{"formula": "Zn₂Al₂S₅", "sg": "P3̄m1, no. 164", "xc": "vdW-DF-C09", "unit-cell volume (Z = 1) [Å³]": 154.3}